LaTe [#194] was studied in r²SCAN+rVV10, where its unscreened plasma energy of free electrons equals 3.09 eV, its least unscreened plasma energy over polarisations equals 2.59 eV, its lowest plasmon equals 14.19 eV, its sunlight absorbed by an opaque piece equals 61 %, its daylight through a 10 nm film equals 74 % and its width of hyperbolic range equals 0.00 eV.